crystal	space group	functional	result
Sr$_2$NiPdN	No. 123	r²SCAN	volume 20.2 Å³/atom
C$_8$H$_{12}$O$_4$S	No. 4	r²SCAN+rVV10	electron density of states mass 6.2 m_e; effective density of conduction states at 300 K 3.9e+20 per cm³; distance to the next conduction band 0.00 eV; hole mass 9.1 m_e; hole density of states mass 8.1 m_e; effective density of valence states at 300 K 5.8e+20 per cm³